First-principles data

RbPrSiTe4 [P2_1/m]; r²SCAN+rVV10; electron effective mass m* 0.71 mₑ
MnPbTeO6 [P312]; PET-OMat-S (machine-learned potential) (remark: not the ground state); bulk modulus B 100 GPa
SrSc4In5 [P4/mmm]; r2SCAN meta-GGA; imaginary part of the dielectric constant due to interband transitions at 3 eV 11; imaginary part of the dielectric constant due to interband transitions at 5 eV 9.6
TmBe13 [Fm-3c]; r2SCAN meta-GGA; DOS at the Fermi level 0.17 per eV per atom